crystal & space group & case & theory & remark & result \\
\hline
α-spodumene (AlLiO6Si2) & - & N atom occupying an O lattice site (NO), 8f site, fractional coordinates 0.11, 0.42, 0.14 & r2SCAN with HSE06 band edges & further charges may be stable & zero phonon line (electron capture at charge 0) 4.71 eV; relaxation energy (electron capture at charge 0) 1.66 eV; mean phonon energy (electron capture at charge 0) 82 meV; lower bound on the Huang Rhys factor (electron capture at charge 0) 20.2; classical barrier to nonradiative capture (electron capture at charge 0) 1.39 eV; emission peak if radiative (electron capture at charge 0) 3.05 eV \\
Ba2O6RuSm & Fm-3m, #225 & - & r2SCAN meta-GGA & - & distance to the next valence band of its spin 0.26 eV \\
Ba2In3Ir2Sn & Cm, #8 & 193Ir nuclear gamma resonance (NGR) spectrum & r2SCAN meta-GGA & - & mean isomer shift against Ir metal 0.17 mm/s \\
MnNi4Pt7 & P-1, #2 & - & r2SCAN meta-GGA & - & volume 13.8 Å³/atom \\